Computed values

r2SCAN predicts that CaLaSi (space group Pnma) has a calcium 3d density of states at the Fermi energy per eV per calcium atom of 0.20, a lanthanum 5d density of states at the Fermi energy per eV per lanthanum atom of 0.39, a lanthanum 4f density of states at the Fermi energy per eV per lanthanum atom of 0.034 and a silicon 3p density of states at the Fermi energy per eV per silicon atom of 0.10.
r2SCAN+rVV10 gives SbPS (space group #1) (remark: without LO-TO splitting) a highest-frequency Γ mode without LO–TO splitting of 454 cm^-1.
r2SCAN predicts that MgAg2Al (space group Fm-3m) (remark: metallic, and in good metals electrons carry most of the heat) has a bulk-to-shear modulus ratio of 2.37, a longitudinal sound velocity of 4.67 km s⁻¹, a speed of sound (transverse waves) of 2.43 km s⁻¹, an average acoustic velocity of 2.72 km s⁻¹, a Debye temperature θD of 316 K and an amorphous limit of the lattice thermal conductivity of 0.81 W/m-K.
r2SCAN predicts that LaGaIrO6 (space group P-31c) has an EFG tensor eigenvalue Vzz for La of -9.30 ×10²¹ V/m², an asymmetry parameter of the electric field gradient at La of 0.06, a magnitude of the La quadrupole coupling constant of 46.3 MHz, a position of the highest-frequency peak in the lanthanum NQR spectrum of 9.93 MHz, an EFG tensor eigenvalue Vzz for Ga of 1.28 ×10²¹ V/m² and an asymmetry parameter of the electric field gradient at Ga of 0.14.
PBEsol gives MgInSnBi (space group #99) (remark: without LO-TO splitting) a highest-frequency Γ mode without LO–TO splitting of 190 cm^-1.
PBEsol gives TaAgCo₂ (space group #123) (remark: without LO-TO splitting) a highest-frequency Γ mode without LO–TO splitting of 250 cm^-1.
MACE-MPA-0 (machine-learned potential) gives HfSn₂GeO₈ (space group #10) a frequency of the lowest Γ-point optical mode (negative values denote imaginary frequencies) of 91.42 cm^-1.
HSE06 gives Pd₅Ge (space group #155) a cell volume per atom of 14.8 Å3/atom.
r2SCAN gives famatinite-type Cu₃AsSe₄ (T = 300 K) a median mean free path (MFP) of heat-conducting phonons of 70 nm, a thermal-conductivity-weighted median phonon group velocity of 2.2 km s⁻¹ and a median phonon lifetime (heat-carrying modes) of 28 ps.
r2SCAN gives Ba2Zn2O2TeSe (space group P3m1) a CBM effective mass of 0.26 m0.
r2SCAN+rVV10 predicts that Ba₂GeBi₂ (space group #14) has an average QTAIM atomic volume of Ba of 30.5 Å³, an average QTAIM atomic volume of Ge of 27.7 Å³ and an average QTAIM atomic volume of Bi of 50.2 Å³.
r2SCAN gives CrPd3Au4 (space group Immm) a N(EF) including spin-orbit coupling of 0.44 per eV per atom.